FrRuS₂O₈ (No. 12) by r²SCAN → volume of the conventional unit cell 376.3 Å³, number of formula units Z 2, volume per atom 15.68 Å³
Li2Zn3Al (R-3m) by HSE06 → volume of the conventional unit cell (hexagonal axes, Z = 3) 295.0 Å³, volume per atom 16.39 Å³
Co₄FeMn₅ (No. 123) by r²SCAN (remark: doubtful) → volume of the conventional unit cell (Z = 1) 115.9 Å³, volume per atom 11.59 Å³
Ir3Co4 (I4/mmm) by r²SCAN → volume of the conventional unit cell (14 atoms) 174.8 Å³
Cu3Sb (P21/c) by r²SCAN → volume of the conventional unit cell 270.4 Å³, number of atoms in the cell 16
Sn₅S₂Se₃ (No. 139) by r²SCAN → volume of the conventional unit cell 523.8 Å³, number of formula units Z 2
Ni₃CoZr₂Ge₃ (No. 38) by HSE06 → volume of the conventional unit cell 253.0 Å³, number of formula units Z 2
TaIr (I41/amd) by r2SCAN+rVV10 → volume of the conventional unit cell 126.3 Å³, number of atoms in the cell 8